{"compound": "CuCrTe2", "space_group": "R-3m", "method": "r2SCAN meta-GGA", "cell volume (hexagonal axes, Z = 3) [Å³]": 330.1}
{"compound": "Ti2TaS5", "space_group": "P-1", "method": "r2SCAN+rVV10", "unit-cell volume [Å³]": 292.0, "number of atoms in the cell": 16, "volume per atom [Å³]": 18.25}
{"compound": "Ca2Sn2SbP", "space_group": "P4mm", "method": "PET-MAD-S 1.6 (machine-learned potential)", "volume of the conventional unit cell [Å³]": 171.4, "number of formula units Z": 1}
{"compound": "Cs2ZnGeSe4", "space_group": "P4/nbm", "method": "SevenNet-0 (machine-learned potential)", "unit cell volume [Å³]": 524.6, "number of formula units Z": 2, "volume per atom [Å³]": 32.79}
{"compound": "Sc3AlN", "space_group": "P63/mmc", "method": "MS-PBEl", "cell volume V (Z = 2) [Å³]": 182.1}
{"compound": "ZrTiO4", "space_group": "I41/a", "method": "SevenNet-0 (machine-learned potential)", "unit-cell volume [Å³]": 264.8, "number of atoms in the cell": 24}
{"compound": "PtNiGeSi", "space_group": "P21/m", "method": "DFT (PBEsol)", "unit cell volume [Å³]": 112.7, "number of atoms in the cell": 8}
{"compound": "AuAg2Zn", "space_group": "C2/m", "method": "DFT (PBEsol)", "unit-cell volume (8 atoms) [Å³]": 128.3}
{"compound": "CdHg4Se5", "space_group": "I-4m2", "method": "PET-OMAD-S+D3(BJ) (machine-learned potential)", "unit-cell volume [Å³]": 555.1, "number of formula units Z": 2}
{"compound": "Ca2Bi3", "space_group": "C2/m", "method": "r2SCAN meta-GGA", "volume of the unit cell [Å³]": 323.8, "number of formula units Z": 2, "volume per atom [Å³]": 32.38}
{"compound": "Ba3ZnGa", "space_group": "Cmcm", "method": "r2SCAN+rVV10", "cell volume V (Z = 4) [Å³]": 773.2}
{"compound": "hP12-WB2", "method": "r2SCAN+rVV10", "cell volume V (12 atoms) [Å³]": 109.1, "volume per atom [Å³]": 9.094}